Calculated properties

Compound & Symmetry & Functional & Result \\
\hline
ordered Rb$_{0.5}$Na$_{0.5}$Li$_3$SiO$_4$ & C2/m, No. 12 & DFT (r2SCAN) & elastic constant (C46) 1.7 GPa \\
CuSO$_4$ & C2/c, No. 15 & DFT (r2SCAN) & elastic constant (C46) 5.1 GPa \\
CaZn7O8 & P3m1 & DFT (r2SCAN) & elastic constant (C11) 188 GPa; elastic constant (C12) 120 GPa; elastic constant (C13) 107 GPa; elastic constant (C33) 184 GPa; elastic constant (C44) 34.5 GPa; elastic constant (C14) 1.9 GPa \\
Na$_2$ZrGe$_2$O$_7$ & P$\bar{1}$, No. 2 & DFT (r2SCAN) & elastic constant (C24) 3.6 GPa; elastic constant (C25) 5.4 GPa; elastic constant (C26) 0.7 GPa; elastic constant (C34) -2.0 GPa; elastic constant (C35) 4.0 GPa; elastic constant (C36) -7.4 GPa \\
BaTiPdAs$_2$ & I$\bar{4}$m2, No. 119 & DFT (r2SCAN) & elastic constant (C11) 119 GPa; elastic constant (C12) 46.6 GPa; elastic constant (C13) 45.4 GPa; elastic constant (C33) 86.9 GPa; elastic constant (C44) 24.2 GPa; elastic constant (C66) 38.9 GPa \\
SrGd$_2$O$_4$ & Pnma, No. 62 & DFT (r2SCAN) & elastic constant (C11) 137 GPa; elastic constant (C12) 73.1 GPa; elastic constant (C13) 46.6 GPa; elastic constant (C22) 261 GPa; elastic constant (C23) 86.4 GPa; elastic constant (C33) 207 GPa \\
ordered Sn$_3$PSe$_{1.5}$S$_{0.5}$ & C2/m, No. 12 & r2SCAN+rVV10 & elastic constant (C46) -7.8 GPa \\
Ti$_2$PdZn$_3$ & Fmmm, No. 69 & DFT (r2SCAN) & elastic constant (C44) 77.6 GPa; elastic constant (C55) 22.8 GPa; elastic constant (C66) 31.1 GPa \\
Ba$_2$LaInSe$_5$ & Cmc2$_1$, No. 36 & r2SCAN+rVV10 and r2SCAN & elastic constant (C11) 85.8 GPa; elastic constant (C12) 25.0 GPa; elastic constant (C13) 31.8 GPa; elastic constant (C22) 47.5 GPa; elastic constant (C23) 27.3 GPa; elastic constant (C33) 53.7 GPa \\
TiBr2F & Immm & r2SCAN+U+rVV10 & elastic constant (C11) 70.2 GPa; elastic constant (C12) 8.6 GPa; elastic constant (C13) 14.6 GPa; elastic constant (C22) 207 GPa; elastic constant (C23) 6.5 GPa; elastic constant (C33) 23.9 GPa \\
Ca2Pt2Si & C2/c & DFT (r2SCAN) & elastic constant (C46) 7.6 GPa \\
BaSm$_2$S$_4$ & Pnma, No. 62 & r2SCAN+rVV10 & elastic constant (C11) 65.1 GPa; elastic constant (C12) 36.8 GPa; elastic constant (C13) 29.8 GPa; elastic constant (C22) 121 GPa; elastic constant (C23) 50.1 GPa; elastic constant (C33) 107 GPa \\
L21 MnCo$_2$As & - & DFT (r2SCAN) & elastic constant (C11) 280 GPa; elastic constant (C12) 155 GPa; elastic constant (C44) 95.3 GPa \\
Y$_5$Co$_5$Ga & Cmcm, No. 63 & DFT (r2SCAN) & elastic constant (C44) 29.2 GPa; elastic constant (C55) 28.6 GPa; elastic constant (C66) 31.9 GPa \\
AgBi$_2$IrO$_8$ & Cmmm, No. 65 & DFT (r2SCAN) & elastic constant (C11) 285 GPa; elastic constant (C12) 11.9 GPa; elastic constant (C13) 131 GPa; elastic constant (C22) 241 GPa; elastic constant (C23) 61.8 GPa; elastic constant (C33) 286 GPa \\
RbLaTiO$_4$ & P4/nmm, No. 129 & DFT (r2SCAN) & elastic constant (C11) 186 GPa; elastic constant (C12) 50.8 GPa; elastic constant (C13) 61.3 GPa; elastic constant (C33) 101 GPa; elastic constant (C44) 29.2 GPa; elastic constant (C66) 81.5 GPa \\
KSrBi & Pnma, No. 62 & r2SCAN+rVV10 & elastic constant (C44) 11.9 GPa; elastic constant (C55) 12.2 GPa; elastic constant (C66) 13.3 GPa \\
Sr$_3$AlSbO$_7$ & I4mm, No. 107 & DFT (r2SCAN) & elastic constant (C11) 278 GPa; elastic constant (C12) 74.9 GPa; elastic constant (C13) 79.9 GPa; elastic constant (C33) 131 GPa; elastic constant (C44) 76.3 GPa; elastic constant (C66) 104 GPa \\
TiIr$_2$Zn & Fm$\bar{3}$m, No. 225 & DFT (r2SCAN) & elastic constant (C11) 366 GPa; elastic constant (C12) 192 GPa; elastic constant (C44) 146 GPa \\
Sr2GeSb2 & P21/c & r2SCAN+rVV10 & elastic constant (C46) -3.1 GPa \\
RbCeTe$_2$ & R$\bar{3}$m, No. 166 & r2SCAN+rVV10 & elastic constant (C11) 53.4 GPa; elastic constant (C12) 15.4 GPa; elastic constant (C13) 19.4 GPa; elastic constant (C33) 43.5 GPa; elastic constant (C44) 19.9 GPa; elastic constant (C14) 8.9 GPa \\
BiRuS & P2$_1$/c, No. 14 & DFT (r2SCAN) & elastic constant (C44) 73.1 GPa; elastic constant (C55) 72.9 GPa; elastic constant (C66) 90.6 GPa; elastic constant (C15) 9.6 GPa; elastic constant (C25) -18.2 GPa; elastic constant (C35) -6.1 GPa \\
RhAl$_6$Si$_2$ & P$\bar{6}$2m, No. 189 & DFT (r2SCAN) & elastic constant (C11) 220 GPa; elastic constant (C12) 75.5 GPa; elastic constant (C13) 49.4 GPa; elastic constant (C33) 184 GPa; elastic constant (C44) 61.4 GPa \\
C8H10Br2MnN4O2 & C2/c & r2SCAN+rVV10 & elastic constant (C46) -0.8 GPa \\